Calculated properties

According to r2SCAN, the (1 1 1) B20 MnSi surface (P2<sub>1</sub>3) (terminated by Mn over 3 Si and, on the other side, terminated by Si over 3 Mn) has a γ<sub>avg</sub> of 2.07 J m-2 and a directionally averaged mean tensile surface stress f of 0.6 N/m.